Compound & Functional & Spin magnetic moment of Mn [μB] \\
\hline
chalcopyrite MnGeAs$_{2}$ & r²SCAN & 4.08 \\